First-principles data

TiHfCN (P3m1) | r²SCAN | near-Fermi-level density of states (DOS, window half-width ≈ 0.2 eV): 0.344 states/eV per atom | Fermi-surface average of vF: 4.505 10⁵ m/s | G_VRH: 149.7 GPa | polycrystalline Young's modulus (Hill): 375.2 GPa | C11: 499.2 GPa | C12: 157.3 GPa